r²SCAN run on orthorhombic BaHfW2O6 (space group Amm2) finished: volume of the conventional unit cell = 292.2 Å³, number of formula units Z = 2
LDA run on cubic perovskite CaTiO3 finished: conventional cell volume = 55.29 Å³, number of formula units Z = 1, volume per atom = 11.06 Å³
GGA-PBEsol run on YPd2Zn4 (space group P42/mnm) finished: unit-cell volume = 227.8 Å³, number of formula units Z = 2
LDA run on orthorhombic Mo2PtAg (space group Pmm2) finished: cell volume V = 59.99 Å³, number of formula units Z = 1, volume per atom = 15.00 Å³
r²SCAN+rVV10 run on trigonal CsNaZr5Ni4Cu2Sn6 (space group P3m1) finished: unit cell volume (Z = 1) = 427.9 Å³
r²SCAN run on hexagonal RbBr2F (space group P-6m2) finished: conventional cell volume = 141.9 Å³, number of atoms in the cell = 4
Stillinger-Weber (force field) run on tetragonal Hg2STe (space group P-4m2) finished: conventional cell volume = 116.3 Å³, number of formula units Z = 1, volume per atom = 29.09 Å³
r²SCAN run on trigonal ZnWN2 (space group P3m1) finished: unit cell volume = 81.68 Å³, number of atoms in the cell = 8
LDA run on ZnSnSb2 (space group I-42d) finished: cell volume (16 atoms) = 481.2 Å³
HSE06+D3 run on InSbSe3 (space group P3m1) finished: unit cell volume = 133.1 Å³, number of atoms in the cell = 5, volume per atom = 26.62 Å³
PET-OMAD-S (machine-learned potential) run on wurtzite ZnS finished: volume of the conventional unit cell (4 atoms) = 76.91 Å³
GGA-PBEsol run on monoclinic BiAlO3 (space group Cm) finished: cell volume (10 atoms) = 116.7 Å³, volume per atom = 11.67 Å³
r²SCAN run on monoclinic La3AlSn (space group C2/m) finished: conventional cell volume = 661.0 Å³, number of atoms in the cell = 20, volume per atom = 33.05 Å³
HSE06 run on monoclinic Ta4CrRh (space group P2/m) finished: volume of the conventional unit cell (Z = 1) = 97.39 Å³, volume per atom = 16.23 Å³
r²SCAN+SOC run on tetragonal MgSc2Pd3 (space group P4/mmm) finished: conventional cell volume (6 atoms) = 103.2 Å³
GGA-PBEsol run on hexagonal Ca3SeC3 (space group P-6m2) finished: volume of the unit cell (7 atoms) = 129.3 Å³
r²SCAN run on Ta2NbC2P (space group P63/mmc) finished: cell volume = 151.6 Å³, number of formula units Z = 2
r²SCAN run on GaNbO3 (space group C2/m) finished: unit cell volume = 289.0 Å³, number of atoms in the cell = 20, volume per atom = 14.45 Å³
GGA-PBE run on hexagonal HfNbN2 (space group P-6m2) finished: unit cell volume = 52.49 Å³, number of formula units Z = 1
HSE06 run on cubic Mg3Ga (space group Pm-3m) finished: unit cell volume (Z = 1) = 82.08 Å³, volume per atom = 20.52 Å³
GGA-PBE run on ZnGeO2 (space group Cmc21) finished: volume of the unit cell = 196.1 Å³, number of atoms in the cell = 16
r²SCAN run on orthorhombic CuPS (space group Pnma) finished: conventional cell volume (12 atoms) = 207.6 Å³, volume per atom = 17.30 Å³
SCAN run on tetragonal Cu2AgInTiSe4 (space group P-42m) finished: unit cell volume = 225.6 Å³, number of formula units Z = 1
HSE06+D3 run on orthorhombic BeIF (space group Cmc21) finished: unit cell volume (Z = 4) = 265.2 Å³